{"compound": "Fe2Rh3Al", "space_group": "Cmmm", "method": "r2SCAN", "resistivity times mean free path along worst axis [×10⁻¹⁶ Ω m²]": 29.5, "spin polarisation of current [%]": 53}
{"compound": "orthorhombic barium gallium tin selenide (Ba2GaSnSe5)", "space_group": "#36", "method": "r²SCAN+rVV10", "resistivity times mean free path along worst axis [×10⁻¹⁶ Ω m²]": 127}
{"compound": "Ti7Bi2", "space_group": "P-62m", "method": "r2SCAN", "resistivity times mean free path along worst axis [×10⁻¹⁶ Ω m²]": 37.1, "spin polarisation of current [%]": 11}
{"compound": "tetragonal Mg-Ti-Rh compound Mg2TiRh3", "space_group": "#123", "method": "r2SCAN", "resistivity times mean free path along worst axis [×10⁻¹⁶ Ω m²]": 15.9}
{"compound": "tetragonal Ba-Ag-Au compound BaAg2Au4", "space_group": "#139", "method": "r2SCAN", "resistivity times mean free path along worst axis [×10⁻¹⁶ Ω m²]": 23.0}
{"compound": "tetragonal Mg-Ga-Sn compound Mg4GaSn4", "space_group": "#139", "method": "r2SCAN", "resistivity times mean free path along worst axis [×10⁻¹⁶ Ω m²]": 12.3}
{"compound": "hexagonal Th-Ag compound ThAg2", "space_group": "#191", "method": "r2SCAN", "resistivity times mean free path along worst axis [×10⁻¹⁶ Ω m²]": 18.0}
{"compound": "rhombohedral La-Mg-Pd-Al compound LaMgPd4Al2", "space_group": "#166", "method": "r2SCAN", "resistivity times mean free path along worst axis [×10⁻¹⁶ Ω m²]": 21.0}
{"compound": "monoclinic niobium molybdenum tin carbide (Nb4Mo2Sn3C3)", "space_group": "#15", "method": "r2SCAN", "resistivity times mean free path along worst axis [×10⁻¹⁶ Ω m²]": 26.1}
{"compound": "monoclinic La-Rh-Sn compound La4RhSn2", "space_group": "#11", "method": "r2SCAN", "resistivity times mean free path along worst axis [×10⁻¹⁶ Ω m²]": 107, "spin polarisation of current [%]": 17}
{"compound": "rhombohedral potassium tin fluoride (K6SnF12)", "space_group": "#148", "method": "r2SCAN", "resistivity times mean free path along worst axis [×10⁻¹⁶ Ω m²]": 225, "spin polarisation of current [%]": -100}
{"compound": "orthorhombic nickel aluminum boride (Ni9AlB8)", "space_group": "#63", "method": "r2SCAN", "resistivity times mean free path along worst axis [×10⁻¹⁶ Ω m²]": 23.7}
{"compound": "hexagonal lanthanum rhodium aluminum germanide (La3RhAl3Ge2)", "space_group": "#189", "method": "r2SCAN", "resistivity times mean free path along worst axis [×10⁻¹⁶ Ω m²]": 46.4}
{"compound": "monoclinic Y5Te5S2", "space_group": "#12", "method": "r²SCAN+rVV10", "resistivity times mean free path along worst axis [×10⁻¹⁶ Ω m²]": 222}
{"compound": "LaMgIn3", "space_group": "I-4m2", "method": "r2SCAN", "resistivity times mean free path along worst axis [×10⁻¹⁶ Ω m²]": 23.3}
{"compound": "tetragonal Tb-Co-Ga compound Tb2CoGa8", "space_group": "#123", "method": "r2SCAN", "resistivity times mean free path along worst axis [×10⁻¹⁶ Ω m²]": 29.8}
{"compound": "tetragonal Sc-Co-Pt compound Sc5CoPt4", "space_group": "#123", "method": "r2SCAN", "resistivity times mean free path along worst axis [×10⁻¹⁶ Ω m²]": 46.4}
{"compound": "tetragonal Zr-Ni-Zn compound Zr2NiZn", "space_group": "#123", "method": "r2SCAN", "resistivity times mean free path along worst axis [×10⁻¹⁶ Ω m²]": 34.3}
{"compound": "monoclinic Ag5AsS5", "space_group": "#12", "method": "r2SCAN", "resistivity times mean free path along worst axis [×10⁻¹⁶ Ω m²]": 29.4}
{"compound": "rhombohedral Y-Mg-Zn compound YMg2Zn9", "space_group": "#166", "method": "r2SCAN", "resistivity times mean free path along worst axis [×10⁻¹⁶ Ω m²]": 17.9}
{"compound": "orthorhombic strontium zinc gallium germanide (SrZn2GaGe)", "space_group": "#44", "method": "r2SCAN", "resistivity times mean free path along worst axis [×10⁻¹⁶ Ω m²]": 52.4}
{"compound": "tetragonal Ni4Ca2GeSb3", "space_group": "#115", "method": "r2SCAN", "resistivity times mean free path along worst axis [×10⁻¹⁶ Ω m²]": 19.3}
{"compound": "Y2Au4Al", "space_group": "R-3m", "method": "r2SCAN", "resistivity times mean free path along worst axis [×10⁻¹⁶ Ω m²]": 22.7}
{"compound": "orthorhombic copper silicide (Cu3Si)", "space_group": "#65", "method": "r2SCAN", "resistivity times mean free path along worst axis [×10⁻¹⁶ Ω m²]": 9.61}